First-principles data

r2SCAN gives NbZn4 in Imma a L* of 75, an a* value of 0.00, a CIELAB b* (+ yellow, − blue) of 5 and a C*ab of 5. r²SCAN+rVV10 predicts that Ni₂CoS₆ in C2/m has a cell volume per atom of 16.4 Å^3/atom. r²SCAN+rVV10 predicts that Rb₃HoY₂Te₆ in C2/m has an electron effective mass m* of 0.50 m_e. r²SCAN+rVV10 gives glassy GeSbTeSe (atomic ratio Ge:Sb:Te:Se = 22:9:45:24) (remark: a learned potential made the glass) a constant-volume specific heat (harmonic approximation, 500 K) of 0.238 J g⁻¹ K⁻¹ and a constant-volume specific heat (harmonic approximation, 600 K) of 0.239 J g⁻¹ K⁻¹. r2SCAN gives TaV4C5 in I4/m a cell volume per atom of 9.4 Å^3/atom. LAK predicts that a neutral Sb-on-Te antisite (6-fold site) in a sheet of Bi2Sb2Se3Te3 (20-atom cell) has a net magnetic moment of the simulation cell (spin only) of 1 Bohr magnetons and a maximum local spin moment of 0.160 Bohr magnetons. Boltzmann equation in r²SCAN predicts that ilmenite-type NiTiO₃ has an off-diagonal share of the lattice thermal conductivity at 300 K from r2SCAN Boltzmann transport of 4.06 % and a r2SCAN BTE mode-averaged phonon linewidth normalized by frequency at 300 K of 2.13 %. PBEsol gives La₂Y₂Ge₂O in I4/mmm a density of states within about 0.2 eV of the Fermi energy of 0.991 states/eV per atom, a Hill-averaged shear modulus GH of 41.93 GPa, an isotropic Young's modulus in the Voigt–Reuss–Hill (VRH) scheme of 107.2 GPa, a C11 of 162.9 GPa, a C12 of 52.93 GPa and a C13 of 40.03 GPa. r2SCAN predicts that Co₄Pt₅Zn in P4/mmm has a cell volume per atom of 13.5 Å^3/atom. r²SCAN+U and HSE06 predicts that Sr₂CoWO₆ in C2/m has a wavenumber of the most intense infrared band of 316 cm⁻¹, an absolute infrared intensity of the most intense band of 1446 km/mol, a total infrared absorption intensity of 10246 km/mol and a highest polar LO phonon frequency of 764 cm⁻¹. r2SCAN gives WNi₂Pt₂ in C2/m a cell volume per atom of 13.4 Å^3/atom. r2SCAN predicts that Ir5CuAl4 in P4/mmm (on the lattice of Ni5CuAl4) has a density of states within about 0.2 eV of the Fermi energy of 0.208 states/eV per atom. HSE06 gives Sr₆CrN₅ in P6₃/mcm a calculated band gap of 1.43 eV. PBEsol gives In substituting for Pb (site 3 of 8) in Pb8S5Se3 in P1 (1 in 16) (remark: doubtful: the k-mesh, or the interpolation on it, may be too coarse) an average distance from the impurity site to the 6 nearest atoms of 2.756 angstrom. r²SCAN with hybrid band edges gives an a-Al₀.₆Ti₀.₄O₁.₂₄N₀.₃₁ gate dielectric on GaN (remark: a learned potential made the glass) a hole tunneling barrier of 0.455 eV. r2SCAN gives Dy₅Au₂Bi in I4/mcm a width of the photon-energy range with hyperbolic dispersion of 0.00 eV and an average imaginary part of the interband relative permittivity (800–2500 nm) of 34.